We ran r2SCAN+rVV10 on a film of Hf$_{2}$Ge(211) (I4/mcm) on SnO$_{2}$(100) (P4$_{2}$/mnm) and found that its shortest film–substrate distance is 1.95 angstrom and its interface dipole (ID) is -1.63 eV.
We ran r2SCAN on W$_{2}$Ru$_{5}$Ir (space group Amm2, No. 38) and found that its C$_{11}$ is 672 GPa, its C$_{12}$ is 206 GPa, its C$_{13}$ is 196 GPa, its C$_{22}$ is 588 GPa, its C$_{23}$ is 219 GPa and its C$_{33}$ is 594 GPa.
We ran r2SCAN+U on Rb$_{4}$AcNp$_{3}$O$_{12}$ (space group C2/m, No. 12) and found that its energy above the convex hull is 29 meV/atom and its mass per unit volume is 7.17 g/cm^3.
When PdPt5Zn2 (space group Pbam) is calculated with r2SCAN, the C$_{abs}$/V of a small sphere in water (400–700 nm) is 15 μm²/μm³ and the C$_{abs}$/V of a small sphere in water (700–1350 nm) is 3.8 μm²/μm³.